formula & space group & functional & result \\
\hline
LiCuZrSeS2 & Cmcm & r2SCAN shifted to the HSE06 gap & theoretical blueshift of the absorption onset from the bandgap 0.03 eV; threshold energy for direct absorption of 10 per micrometer 2.44 eV; direct absorption coefficient at 589 nm 4.9 per μm; limiting efficiency of a 0.5-micrometre-thick solar cell based on the direct absorption spectrum 27.3 % \\
CdTe & Pmmn & r2SCAN+rVV10 shifted to the HSE06 gap & theoretical blueshift of the absorption onset from the bandgap 0.07 eV; threshold energy for direct absorption of 10 per micrometer 2.48 eV; direct absorption coefficient at 589 nm 4.1 per μm; limiting efficiency of a 0.5-micrometre-thick solar cell based on the direct absorption spectrum 26.4 % \\
ZnBa$_2$SbN & P2$_1$/m & r2SCAN+rVV10 shifted to the HSE06 gap & theoretical blueshift of the absorption onset from the bandgap 0.53 eV; threshold energy for direct absorption of 10 per micrometer 2.00 eV; direct absorption coefficient at 589 nm 18 per μm; limiting efficiency of a 0.5-micrometre-thick solar cell based on the direct absorption spectrum 18.9 % \\
Cd2PaVO6 & R3 & r2SCAN shifted to the HSE06 gap & theoretical blueshift of the absorption onset from the bandgap 0.57 eV; threshold energy for direct absorption of 10 per micrometer 2.80 eV; direct absorption coefficient at 589 nm 0.00 per μm; limiting efficiency of a 0.5-micrometre-thick solar cell based on the direct absorption spectrum 6.4 % \\
Cs$_2$Ag$_2$SnTe$_4$ (cesium silver tin telluride) & Fmm2 & r2SCAN+rVV10 shifted to the HSE06 gap & theoretical blueshift of the absorption onset from the bandgap 0.46 eV; threshold energy for direct absorption of 10 per micrometer 2.04 eV; direct absorption coefficient at 589 nm 17 per μm; limiting efficiency of a 0.5-micrometre-thick solar cell based on the direct absorption spectrum 21.8 % \\
Ce$_4$N$_2$Se$_3$ & Pnma & r2SCAN shifted to the HSE06 gap & theoretical blueshift of the absorption onset from the bandgap 0.06 eV; threshold energy for direct absorption of 10 per micrometer 1.92 eV; direct absorption coefficient at 589 nm 18 per μm; limiting efficiency of a 0.5-micrometre-thick solar cell based on the direct absorption spectrum 25.8 % \\
GeSbSe & C2/m & r2SCAN+rVV10 shifted to the HSE06 gap & theoretical blueshift of the absorption onset from the bandgap 0.62 eV; threshold energy for direct absorption of 10 per micrometer 1.46 eV; direct absorption coefficient at 589 nm 21 per μm; limiting efficiency of a 0.5-micrometre-thick solar cell based on the direct absorption spectrum 10.1 % \\
AmICl & Pnma & r2SCAN+rVV10 shifted to the HSE06 gap & theoretical blueshift of the absorption onset from the bandgap 0.16 eV; threshold energy for direct absorption of 10 per micrometer 3.09 eV; direct absorption coefficient at 589 nm 0.00 per μm; limiting efficiency of a 0.5-micrometre-thick solar cell based on the direct absorption spectrum 15.5 % \\
LaSeS & P2$_1$/c & r2SCAN shifted to the HSE06 gap & theoretical blueshift of the absorption onset from the bandgap 1.45 eV; threshold energy for direct absorption of 10 per micrometer 1.82 eV \\
Rb3Sc3US8 & R-3m & r2SCAN+rVV10 shifted to the HSE06 gap & theoretical blueshift of the absorption onset from the bandgap 0.02 eV; threshold energy for direct absorption of 10 per micrometer 4.27 eV; direct absorption coefficient at 589 nm 0.00 per μm; limiting efficiency of a 0.5-micrometre-thick solar cell based on the direct absorption spectrum 13.0 % \\
Ca2AgRuO6 & R3 & r2SCAN shifted to the HSE06 gap & theoretical blueshift of the absorption onset from the bandgap 0.05 eV; threshold energy for direct absorption of 10 per micrometer 1.12 eV; direct absorption coefficient at 589 nm 32 per μm; limiting efficiency of a 0.5-micrometre-thick solar cell based on the direct absorption spectrum 31.3 % \\
MnCa$_2$SbO$_6$ & P$\bar{1}$ & r2SCAN+U shifted to the HSE06 gap & theoretical blueshift of the absorption onset from the bandgap 0.42 eV; threshold energy for direct absorption of 10 per micrometer 3.07 eV; direct absorption coefficient at 589 nm 0.00 per μm; limiting efficiency of a 0.5-micrometre-thick solar cell based on the direct absorption spectrum 5.7 % \\
CuVP2S6 & P1 & r2SCAN+rVV10 shifted to the HSE06 gap & theoretical blueshift of the absorption onset from the bandgap 0.14 eV; threshold energy for direct absorption of 10 per micrometer 2.33 eV; direct absorption coefficient at 589 nm 4.5 per μm; limiting efficiency of a 0.5-micrometre-thick solar cell based on the direct absorption spectrum 20.0 % \\
Ag$_5$BiSe$_4$ (silver bismuth selenide) & C2/m & r2SCAN shifted to the HSE06 gap with spin–orbit coupling & theoretical blueshift of the absorption onset from the bandgap 0.67 eV; threshold energy for direct absorption of 10 per micrometer 1.29 eV; direct absorption coefficient at 589 nm 43 per μm; limiting efficiency of a 0.5-micrometre-thick solar cell based on the direct absorption spectrum 4.5 % \\
Bi$_4$GeS$_7$ & P$\bar{3}$m1 & r2SCAN+rVV10 shifted to the HSE06 gap & theoretical blueshift of the absorption onset from the bandgap 0.46 eV; threshold energy for direct absorption of 10 per micrometer 2.06 eV; direct absorption coefficient at 589 nm 13 per μm; limiting efficiency of a 0.5-micrometre-thick solar cell based on the direct absorption spectrum 22.6 % \\
Fr2RbNbTe4 & I-42m & r2SCAN+rVV10 shifted to the HSE06 gap & theoretical blueshift of the absorption onset from the bandgap 0.02 eV; threshold energy for direct absorption of 10 per micrometer 2.32 eV; direct absorption coefficient at 589 nm 5.9 per μm; limiting efficiency of a 0.5-micrometre-thick solar cell based on the direct absorption spectrum 24.6 % \\
Tl$_2$ZnSnTe$_4$ (thallium zinc tin telluride) & I$\bar{4}$2m & r2SCAN+rVV10 shifted to the HSE06 gap & theoretical blueshift of the absorption onset from the bandgap 0.51 eV; threshold energy for direct absorption of 10 per micrometer 1.88 eV; direct absorption coefficient at 589 nm 20 per μm; limiting efficiency of a 0.5-micrometre-thick solar cell based on the direct absorption spectrum 16.3 % \\
CrCmPoO$_6$ & P$\bar{3}$1c & r2SCAN shifted to the HSE06 gap & theoretical blueshift of the absorption onset from the bandgap 0.04 eV; threshold energy for direct absorption of 10 per micrometer 2.08 eV; direct absorption coefficient at 589 nm 13 per μm; limiting efficiency of a 0.5-micrometre-thick solar cell based on the direct absorption spectrum 27.3 % \\
EuInBr$_3$ (europium indium bromide) & Cmcm & r2SCAN+rVV10 shifted to the HSE06 gap & theoretical blueshift of the absorption onset from the bandgap 0.15 eV; threshold energy for direct absorption of 10 per micrometer 3.29 eV; direct absorption coefficient at 589 nm 0.00 per μm; limiting efficiency of a 0.5-micrometre-thick solar cell based on the direct absorption spectrum 8.5 % \\
Tl$_2$Ni$_3$PtS$_6$ (thallium nickel platinum sulfide) & P$\bar{3}$m1 & r2SCAN shifted to the HSE06 gap & theoretical blueshift of the absorption onset from the bandgap 0.41 eV; threshold energy for direct absorption of 10 per micrometer 2.18 eV; direct absorption coefficient at 589 nm 4.4 per μm; limiting efficiency of a 0.5-micrometre-thick solar cell based on the direct absorption spectrum 17.9 % \\
Tl2NiPd3Se6 & P-3m1 & r2SCAN shifted to the HSE06 gap with spin–orbit coupling & theoretical blueshift of the absorption onset from the bandgap 0.02 eV; threshold energy for direct absorption of 10 per micrometer 0.99 eV; direct absorption coefficient at 589 nm 59 per μm; limiting efficiency of a 0.5-micrometre-thick solar cell based on the direct absorption spectrum 13.7 % \\
InRbPo$_2$ & I4/mcm & r2SCAN+rVV10 shifted to the HSE06 gap & theoretical blueshift of the absorption onset from the bandgap 0.64 eV; threshold energy for direct absorption of 10 per micrometer 2.30 eV; direct absorption coefficient at 589 nm 3.4 per μm; limiting efficiency of a 0.5-micrometre-thick solar cell based on the direct absorption spectrum 14.3 % \\
LaO$_3$ & Cmcm & r2SCAN shifted to the HSE06 gap & theoretical blueshift of the absorption onset from the bandgap 0.06 eV \\
BaSnTe$_2$ (barium tin telluride) & P2$_1$/c & r2SCAN+rVV10 shifted to the HSE06 gap & theoretical blueshift of the absorption onset from the bandgap 0.12 eV; threshold energy for direct absorption of 10 per micrometer 2.11 eV; limiting efficiency of a 0.5-micrometre-thick solar cell based on the direct absorption spectrum 21.2 % \\